{"compound": "HZO (HfZrO4)", "space_group": "P-1", "method": "r2SCAN meta-GGA", "rms displacement of Hf along the a axis at 298 K [Å]": 0.054, "b-axis RMS displacement of Hf at 298 K [Å]": 0.052, "rms vibrational amplitude of hafnium in the c direction at 298 K [Å]": 0.053, "rms displacement of Zr along the a axis at 298 K [Å]": 0.055, "b-axis RMS displacement of Zr at 298 K [Å]": 0.053, "rms vibrational amplitude of zirconium in the c direction at 298 K [Å]": 0.054}
{"compound": "trigonal Dy2O2CN2", "space_group": "P-3m1", "system": "electron carriers", "method": "r2SCAN+SOC", "maximum S²σ/τ at 300 K [×10¹⁰ W/(m K² s)]": 7.0, "maximum S²σ/τ at 600 K [×10¹⁰ W/(m K² s)]": 21, "maximum S²σ/τ at 900 K [×10¹⁰ W/(m K² s)]": 35}
{"compound": "monoclinic Mg4CaS5", "space_group": "C2/m", "method": "r2SCAN meta-GGA", "vibrational free energy at 50 K [meV per atom]": 41, "vibrational free energy at 100 K [meV per atom]": 39, "vibrational free energy at 200 K [meV per atom]": 27, "vibrational free energy at 298 K [meV per atom]": 5, "vibrational free energy at 600 K [meV per atom]": -105, "vibrational free energy at 1000 K [meV per atom]": -310}
{"compound": "orthorhombic FeYB2", "space_group": "Pnma", "method": "r2SCAN meta-GGA", "maximum atomic magnetic moment μ_max [μ_B]": 2.03, "saturation magnetic polarisation J_s [T]": 0.00, "unsigned degree of spin polarisation at E_F [%]": 0.00, "FM stabilisation energy against the most favourable competing order [meV per magnetic atom]": -34}
{"compound": "TiSiC2", "space_group": "P63mc", "system": "at 5 GPa", "method": "PBEsol+DMFT", "maximum long-time d-shell magnetic moment in the paramagnetic phase [μ_B]": 0.039, "largest equal-time local magnetic moment of any d shell [μ_B]": 1.462}
{"compound": "wurtzite-derived magnesium germanium nitride", "system": "O substituting for N, at (0.06, 0.61, 0.37) on Wyckoff site 4a, growth optimized to form this defect", "method": "r2SCAN with HSE06 band edges", "formation energy in the +1 charge state with the Fermi level at the valence band maximum [eV]": -0.70, "formation energy in the -1 charge state with the Fermi level at the valence band maximum [eV]": 6.80}
{"compound": "Mg9Si5", "space_group": "R-3c", "method": "r2SCAN meta-GGA", "Si 3p orbital occupancy per atom": 4.3, "occupied Si 3p band center relative to the valence band maximum [eV]": -2.50}
{"compound": "monoclinic Al3Ga2As5", "space_group": "Cm", "system": "uniaxial strain ε = -2.4% along [100]", "method": "r2SCAN meta-GGA", "lowest optical phonon frequency at Γ (imaginary shown as negative) [cm^-1]": 75.33}
{"compound": "tetragonal Mg2SeS", "space_group": "P-4m2", "method": "HSE06 hybrid DFT", "theoretical bandgap energy [eV]": 3.86}
{"compound": "glassy Si–Al–O–N (31.2 at.% Si, 3.9 at.% Al, 58.4 at.% O and 6.5 at.% N)", "method": "r2SCAN meta-GGA", "remark": "a learned potential made the glass", "ε(0)": 4.727}
{"compound": "monoclinic Sn3Rh2Ba2", "space_group": "C2/m", "method": "r2SCAN meta-GGA", "absorptive part ε_2 of the interband dielectric function averaged from 800 to 2500 nm": 21}
{"compound": "Sr2Ga2Al", "space_group": "C2/m", "method": "r2SCAN meta-GGA", "strontium 4d density of states at the Fermi energy per eV per strontium atom": 0.43, "gallium 4s density of states at the Fermi energy per eV per gallium atom": 0.016, "gallium 4p density of states at the Fermi energy per eV per gallium atom": 0.48, "aluminum 3p density of states at the Fermi energy per eV per aluminum atom": 0.45}
{"compound": "orthorhombic U2NaSe6", "space_group": "Immm", "method": "r2SCAN+rVV10", "magnetization M [Bohr magnetons per atom]": 0.00}
{"compound": "P4/mmm MnIr(110) on Fm-3m ScSb(100)", "method": "r2SCAN+rVV10", "W_sep [J/m²]": 2.81, "shortest film–substrate distance [Å]": 2.61, "work function of the film minus that of the substrate [eV]": 0.56}
{"compound": "K4MnAs2S8", "space_group": "P2/c", "method": "r2SCAN+rVV10", "K 3p orbital occupancy per atom": 6.0, "occupied K 3p band center relative to the valence band maximum [eV]": -13.33, "Mn 3d orbital occupancy per atom": 5.3, "occupied Mn 3d band center relative to the valence band maximum [eV]": -2.42, "As 4s orbital occupancy per atom": 1.4, "occupied As 4s band center relative to the valence band maximum [eV]": -13.28}
{"compound": "tetragonal InWTi2", "space_group": "P4/mmm", "system": "uniaxial strain ε = +1% along [110]", "method": "r2SCAN meta-GGA", "lowest optical phonon frequency at Γ (imaginary shown as negative) [cm^-1]": 119.3}